Computed values

With MS2, we obtain for ordered Hf0.5Ti0.5Ge0.5Si1.5 (C2) a near-Fermi-level density of states (DOS, window half-width ≈ 0.4 eV) of 0.335 states/eV per atom.

With r²SCAN+rVV10 with HSE06 band edges, we obtain for tetragonal YSi2 (103)/tetragonal MgF2 (100) (remark: this method failed a lab check: a barrier's change between two metals on one substrate) a Schottky barrier to the conduction band of 2.58 eV and a Schottky barrier to the valence band of 7.05 eV.

Calculations on V4GaAsN2 (P-6m2) with r2SCAN meta-GGA yield a 3d orbital population per V atom (occupied states) of 3.8, a vanadium 3d band centre (filled states only, Fermi level at zero) of -2.62 eV, a 4s orbital population per Ga atom (occupied states) of 1.2, a gallium 4s band centre (filled states only, Fermi level at zero) of -6.50 eV, a 4p orbital population per Ga atom (occupied states) of 2.3 and a gallium 4p band centre (filled states only, Fermi level at zero) of -3.21 eV.

Calculations on calcium palladium oxide (CaPdO3) (Pnma) with r2SCAN meta-GGA yield an average electron effective mass of 2.00 m_e.